Crystal; Symmetry; Theory; Result
barium palladium antimonide (Ba2PdSb2); C2/m; r²SCAN+rVV10; "nearest-neighbour Pd–Sb distance 2.63 angstrom; nearest-neighbour Ba–Pd distance 3.51 angstrom; nearest-neighbour Ba–Sb distance 3.54 angstrom"
K3Cr4O12(PO4); Cc; DFT-r2SCAN; "nearest-neighbour P–O distance 1.52 angstrom; nearest-neighbour Cr–O distance 1.59 angstrom; nearest-neighbour K–O distance 2.66 angstrom"
lammerite (Cu3(AsO4)2); P21/c; DFT-r2SCAN; "nearest-neighbour As–O distance 1.68 angstrom; nearest-neighbour Cu–O distance 1.92 angstrom"
cesium neptunium iridium oxide (Cs2NpIr3O12); R-3m; DFT-r2SCAN; "nearest-neighbour Ir–O distance 1.91 angstrom; nearest-neighbour Np–O distance 2.06 angstrom; nearest-neighbour Cs–O distance 3.17 angstrom"